Compound	Case	Theory	Metastable charge-state transition level (1-/2-) referenced to the VBM [eV]	Metastable charge-state transition level (1-/2-) under the CBM [eV]
monoclinic ZrO₂	N_O–Ga_Zr complex	HSE06 hybrid DFT	2.07	3.14